Computed values

When Sr$_{6}$NiRu$_{2}$O$_{12}$ (space group C2/m) is calculated with r2SCAN meta-GGA, the critical temperature for antiferromagnetic order is 230 K, the T$_{MFA}$ is 514 K, the spin wave (SW) bandwidth W$_{SW}$ is 183 meV, the maximum spin-wave velocity is 24 km/s and the slowest magnon speed is 4.5 km/s. When A15 Ti$_{3}$Pt is calculated with r2SCAN meta-GGA, the ρ(300 K) is 92.2 μΩ·cm. When CaY$_{2}$Te$_{2}$Se$_{2}$ (space group P2/m) is calculated with r2SCAN+rVV10, the bulk modulus B is 40.7 GPa. When a Ge-on-Ga substitution (GeGa) in Ti$_{4}$AuGaC$_{2}$ (space group P-6m2) (sublattice concentration 1/4) is calculated with r2SCAN+rVV10, the electronic DOS in a window of about ±0.4 eV centered on the Fermi energy is 0.524 states/eV per atom. We ran r2SCAN meta-GGA on a B interstitial (B$_{i}$) in MgSi (space group P2$_{1}$/m) (remark: with the framework broken) and found that its binding energy E$_{b}$ of one inserted B atom is -1.20 eV. When Ta$_{4}$CS$_{5}$ (space group C2/m) is calculated with r2SCAN meta-GGA, the real part of the relative permittivity at 633 nm is 12 and the imaginary permittivity ε″ at 633 nm is 15. When AgZn$_{6}$Al (space group P4/mmm) is calculated with r2SCAN meta-GGA, the absorption cross section per unit volume of a small sphere in water from 400 to 700 nm is 8.1 μm²/μm³ and the absorption cross section per unit volume of a small sphere in water from 700 to 1350 nm is 0.95 μm²/μm³. When Ba$_{2}$PdGa$_{10}$ (space group I4/mmm) is calculated with r2SCAN meta-GGA, the wavelength of the dip in reflectivity is 600 nm and the dip reflectance is 56 %. When rutile CoF₂ (101) deposited on hexagonal BaNiO₃ (10-10) is calculated with r2SCAN+rVV10 with HSE06 band edges, the valence band step from the substrate to the film is -0.0962 eV and the conduction band step from the substrate to the film is 1.67 eV. When a film of CoSi$_{2}$ on Ge (100) is calculated with r2SCAN meta-GGA, the γ$_{int}$ is 1.49 J m⁻². We ran r2SCAN+rVV10 on a Ba$_{3}$As$_{2}$O$_{8}$ (0001) (R-3m)/CaMg$_{2}$As$_{2}$ (0001) (P-3m1) junction and found that its work per unit area to separate the interface into two free surfaces is 0.55 J m⁻², its minimum distance across the interface d$_{min}$ is 2.08 Å and its interface dipole is -2.13 eV. When TiV$_{8}$W$_{3}$ (space group P3m1) is calculated with r2SCAN meta-GGA, the maximum ρλ over the transport axes is 30.0 ×10⁻¹⁶ Ω m².